First-principles data

With r2SCAN, we obtain for SrCo2Al9 (P6/mmm) an incompressibility of 91 GPa. Calculations on interstitial Ti in Sr2TiO(PO4)2 (Cc) with r2SCAN with HSE06 band edges (remark: further charges may be stable) yield a ZPL energy for hole capture by the +3 charge state of 2.51 eV, a reorganization energy for hole capture by the q = +3 defect of 1.04 eV, an average phonon energy for hole capture in charge state +3 of 79 meV, a Huang–Rhys factor (lower bound) for hole capture in the +3 charge state of 13.1 and an emission peak energy for radiative hole capture in charge state +3 of 1.47 eV. With r2SCAN+U+rVV10, we obtain for CsMgTiI6 (No. 5) an electron effective mass for density of states calculations of 5.5 mₑ, a 300 K effective density of conduction-band states NC of 3.3e+20 cm⁻³, a spacing of the two lowest conduction bands in the spin channel of the CBM of 0.08 eV, an energy separation to the opposite-spin conduction band minimum of 0.70 eV, an effective mass of a hole (m*h) of 5.8 mₑ and an effective hole mass for density of states calculations of 4.9 mₑ. With PBEsol+DMFT, we obtain for a neutral Ti-on-Te antisite (site 3 of 3) in TiPt2Se3Te3 (P3m1) (36-atom cell) a largest persistent d-electron local moment in the paramagnet of 0.355 Bohr magnetons and a maximum equal-time d-shell moment of 1.487 Bohr magnetons. Calculations on the (0 1 0) surface of Ca2GeS4 (No. 70) (12.1 Å thick film) with r2SCAN+rVV10+SOC yield an E_vac − E_CBM of 3.75 eV. Calculations on CaAu3Ge (No. 129) with r2SCAN+rVV10 yield an incompressibility of 93 GPa. With r2SCAN, we obtain for RbMnRuAs2 (I-4m2) an ε2^inter(0.5 eV) of 13, an ε2^inter(0.75 eV) of 8.7, an ε2^inter(1 eV) of 9.2, an ε2^inter(1.25 eV) of 10, an ε2^inter(1.5 eV) of 12 and an ε2^inter(2 eV) of 9.4. Calculations on Cd4AsSe2I (No. 5) with HSE06 yield a density ρ of 5.358 g/cm³ and a ⟨dNN⟩ of 2.661 Å. Calculations on cubic perovskite potassium niobium oxide with r2SCAN yield a computed smallest valence-to-conduction band separation at the same k-point of 2.63 eV and a bandgap calculated with spin–orbit coupling (SOC) of 1.90 eV. With r2SCAN + SOC, we obtain for Tl2ZnBr3Cl (P21/m) a valence-band spin splitting Δv of 0.00 meV, a spin-splitting coefficient αVB of 0.00 eV Å, a SOC-induced conduction-band spin splitting of 0.00 meV and a conduction-band spin-splitting constant α of 0.00 eV Å. With r2SCAN, we obtain for SrAg2S2 (No. 164) a softest optical mode frequency at q = 0 (negative if unstable) of 64.49 cm^-1. Calculations on Fm-3m Au(111) on P63/mmc Na3As(0001) with r2SCAN+rVV10 (remark: this method failed a lab check: work of separation) yield a work of separation of 0.890 J/m^2.